First-principles data

With r²SCAN, we obtain for tetragonal lanthanum nickel silicide (LaNi2Si2) [I4/mmm] (remark: metallic, and in good metals electrons carry most of the heat) an electronic thermal conductivity LσT at 300 K (Wiedemann–Franz) of 28 W/m·K, a Pugh ratio (K/G) of 1.94, a longitudinal speed of sound of 5.74 km s⁻¹, a transverse acoustic velocity of 3.17 km s⁻¹, an average elastic wave velocity v_m of 3.53 km s⁻¹, a Θ_D of 415 K and a κ_L,min of 1.0 W/m·K.